First-principles data

According to mBJ, Rb2LaInO4 (P2/m) (on the lattice of Rb2LaYO4) (remark: doubtful) has a directionally averaged hole effective mass (harmonic mean) of 1.964 mₑ.

At the DFT (LDA) level, KAuH2 (R-3m) (remark: doubtful: it relaxed to a cell whose proportions differ from the given one's by over 8%) shows a directionally averaged hole effective mass (harmonic mean) of 2.362 mₑ, an elastic stiffness coefficient c11 of 20.59 GPa, an elastic stiffness coefficient c12 of 23.30 GPa, an elastic stiffness coefficient c13 of 22.97 GPa and an elastic stiffness coefficient c33 of 37.51 GPa.

At the DFT-PBEsol level, Fr2NaTlF6 (Fm-3m) (remark: doubtful) shows a directionally averaged hole effective mass (harmonic mean) of 6.157 mₑ.

At the DFT (r2SCAN) level, KRbCdFCl3 (Imm2) (remark: doubtful) shows a directionally averaged hole effective mass (harmonic mean) of 1.238 mₑ.

According to r2SCAN+D4, SSe₂TeZn₄ (I4̄2m, #121) has a directionally averaged hole effective mass (harmonic mean) of 0.339 mₑ, a highest Γ-point phonon frequency of the simulation cell of 298.1 cm-1 and a formation energy referenced to the I4̄2m phases of Zn₄Se₃Te and Zn₄S₃Te of -2.436 meV/atom.

At the DFT-PBEsol level, CsKBa2Sb2 (P-3m1) (1 + 1 superlattice) (remark: doubtful: the gap is so narrow that the bands may be inverted) shows a directionally averaged hole effective mass (harmonic mean) of 0.151 mₑ.

According to mBJ, K₄SeTe (P4/mmm, #123) (remark: doubtful) has a directionally averaged hole effective mass (harmonic mean) of 4.059 mₑ.

At the r2SCAN+D3(BJ)-ATM level, Be₂CdS₄Zn (P3m1, #156) shows a directionally averaged hole effective mass (harmonic mean) of 0.650 mₑ.

According to DFT (LDA), Ba₃C₈Sr (C2, #5) (remark: doubtful) has a directionally averaged hole effective mass (harmonic mean) of 3.070 mₑ.

According to optPBE-vdW, SiH4 (I-43m) (remark: doubtful) has a directionally averaged hole effective mass (harmonic mean) of 1.469 mₑ.

At the DFT (r2SCAN) level, BaGe₄O₆Sr (Amm2, #38) shows a directionally averaged hole effective mass (harmonic mean) of 0.490 mₑ.

According to DFT (r2SCAN), CuRb₅Sb₂ (R3̄m, #166) has a directionally averaged hole effective mass (harmonic mean) of 1.287 mₑ.